(0001)-oriented MgAg3 surface (P6_3/mmc), d_slab = 7.1 Å / r2SCAN meta-GGA / specific surface energy: 0.9 J/m²